* Sc₃Ti₃N₅ (R3m, rhombohedral): r2SCAN meta-GGA K0 214 GPa
* CoBTe₃ (P3̄m1, trigonal): r2SCAN+rVV10 ρ_calc 6.78 g/cm^3, energy relative to competing phases 100 meV atom⁻¹, atomisation energy per atom 3.78 eV/atom, density of states at the Fermi level 0.31 per eV per atom
* bixbyite In₂O₃, F-Mg pair (Fᵢ–Mg_In): PBE0 (remark: Mg_In–F_i can rearrange into a lower defect) (-/2-) double acceptor level above the valence band 2.08 eV
* Rb₃Bi₂Cl₉ (P321, trigonal): r2SCAN+rVV10 mean Bader basin volume V_Bader of Rb 31.2 Å³, mean Bader basin volume V_Bader of Bi 19.9 Å³, mean Bader basin volume V_Bader of Cl 35.2 Å³
* Zr₄Mo₃ (C2/m, monoclinic): r2SCAN-L theoretical Eg 0.00 eV
* CrF₆ (R3̄, rhombohedral): r2SCAN+rVV10 energy separation between the two highest valence bands 0.01 eV
* BaCa₆Mg (R3̄m, rhombohedral): r2SCAN meta-GGA NN Ca–Mg separation 3.50 angstrom, dNN(Ca–Ca) 3.68 angstrom, NN Ba–Ca separation 3.92 angstrom
* ZnMn₃O(PO₄)₃ (P2₁/m, monoclinic): r2SCAN+U shifted to the HSE06 gap theoretical absorption onset relative to the band gap 0.13 eV, direct absorption edge (α = 10 μm⁻¹) 2.71 eV, direct absorption coefficient at 589 nm 0.00 per μm, photovoltaic efficiency limit of a 0.5 μm film from direct optical transitions 10.5 %
* Ca₂TiSe₄ (P1, triclinic): r2SCAN meta-GGA mean atomic volume 25.5 Å^3/atom
* Ca16Y31AlO64 (R-3m): r2SCAN meta-GGA ρ_calc 4.22 g/cm^3, energy relative to competing phases 69 meV atom⁻¹, atomisation energy per atom 6.69 eV/atom
* cubic CaTiO3 (Pm-3m): HSE06 hybrid DFT theoretical Eg (direct) 3.91 eV; vs experiment: CaTiO3 (orthorhombic perovskite, Pnma): smallest direct gap 3.5 eV (Gamma-Gamma, approximate)
* laitakarite (Bi₄Se₃) (R3̄m, rhombohedral), electrons in the conduction band: HSE06 + SOC Seebeck coefficient (1e+18 cm⁻³ doping, 900 K) -74 uV/K, Seebeck coefficient (1e+19 cm⁻³ doping, 900 K) -75 uV/K, Seebeck coefficient (1e+20 cm⁻³ doping, 900 K) -83 uV/K, Seebeck coefficient (1e+21 cm⁻³ doping, 900 K) -61 uV/K